DFT-r2SCAN predicts that UOs2Si2 (space group I4/mmm, #139) has a constant-volume heat capacity at 50 K of 33.5 J/(mol K), a constant-volume heat capacity at 100 K of 65.0 J/(mol K), a constant-volume heat capacity at 200 K of 97.5 J/(mol K), a constant-volume heat capacity at 298 K of 110.5 J/(mol K), a constant-volume heat capacity at 600 K of 120.5 J/(mol K) and a constant-volume heat capacity at 1000 K of 123.0 J/(mol K).

DFT-r2SCAN gives GaAlS3 (space group Cc, #9) a constant-volume heat capacity at 50 K of 24.5 J/(mol K), a constant-volume heat capacity at 100 K of 55.0 J/(mol K), a constant-volume heat capacity at 200 K of 92.0 J/(mol K), a constant-volume heat capacity at 298 K of 107.5 J/(mol K), a constant-volume heat capacity at 600 K of 120.0 J/(mol K) and a constant-volume heat capacity at 1000 K of 123.0 J/(mol K).